Simulation summary

Crystal & Space group & Theory & Result \\
\hline
Cr5O8 & F-43m & r2SCAN meta-GGA & cell volume 555.9 Å³; number of formula units Z 4 \\
Y2RhPd & I4/mmm & r2SCAN meta-GGA & cell volume 165.2 Å³; number of formula units Z 2 \\
Ba$_{5}$Bi$_{2}$O$_{2}$ & P4/mmm & TPSSh & cell volume 308.6 Å³; number of atoms in the cell 9; volume per atom 34.29 Å³ \\
ReMn2Si & Fm-3m & DFT (PBEsol) & cell volume 185.5 Å³; number of formula units Z 4 \\
CdCuOS & P4/nmm & r2SCAN meta-GGA & cell volume (Z = 2) 129.7 Å³ \\
Si2Se3 & P-1 & r²SCAN+rVV10 & cell volume (40 atoms) 1124 Å³ \\
TaNiCu$_{4}$ & F$\bar{4}$3m & r²SCAN+rVV10 & cell volume 291.6 Å³; number of formula units Z 4 \\
MgGa2S2Te2 & C2 & DFT-LDA & cell volume 361.5 Å³; number of formula units Z 2; volume per atom 25.82 Å³ \\
CdTe & Pm$\bar{3}$n & r²SCAN+rVV10 & cell volume (12 atoms) 520.0 Å³ \\
AlWO$_{4}$ & C2/m & HSE06 hybrid DFT & cell volume 236.2 Å³; number of formula units Z 4 \\
LaTiSiGe$_{2}$ & I$\bar{4}$m2 & DFT-LDA & cell volume 189.8 Å³; number of formula units Z 2; volume per atom 18.98 Å³ \\
HfNb$_{2}$N & P4/nmm & DFT (PBEsol) & cell volume 117.9 Å³; number of formula units Z 2 \\
Al$_{2}$PSb & Pmc2$_{1}$ & DFT (PBEsol) & cell volume 196.0 Å³; number of formula units Z 2 \\
K$_{2}$Li$_{2}$TiSe$_{4}$ & C222 & DFT (PBEsol) & cell volume (Z = 2) 472.0 Å³; volume per atom 26.22 Å³ \\
NbMn2Pt3 & P4/mmm & r2SCAN meta-GGA & cell volume (Z = 1) 91.32 Å³ \\
Rb$_{2}$Cu$_{2}$HfS$_{4}$ & C222 & r²SCAN-L & cell volume (18 atoms) 433.4 Å³ \\
WMn$_{4}$Ru & F$\bar{4}$3m & r2SCAN meta-GGA & cell volume (Z = 4) 302.2 Å³ \\
MgSnHg$_{2}$S$_{4}$ & I$\bar{4}$2m & HISS & cell volume 422.6 Å³; number of formula units Z 2 \\
MgFeCr$_{4}$O$_{8}$ & F$\bar{4}$3m & r2SCAN meta-GGA & cell volume (56 atoms) 581.3 Å³; volume per atom 10.38 Å³ \\
BaReO$_{3}$N & P$\bar{1}$ & HSE06 hybrid DFT & cell volume (12 atoms) 206.4 Å³ \\
PdPTe & Pbcn & r²SCAN+rVV10 & cell volume (24 atoms) 532.8 Å³ \\
LaPdSi & P$\bar{6}$m2 & r2SCAN meta-GGA & cell volume 67.67 Å³; number of formula units Z 1 \\
BiCu$_{2}$O$_{4}$ & P2/m & r²SCAN+U & cell volume (Z = 1) 98.56 Å³; volume per atom 14.08 Å³ \\
MnFe3Pd2Pt2 & P4mm & DFT (PBE) & cell volume 113.4 Å³; number of formula units Z 1 \\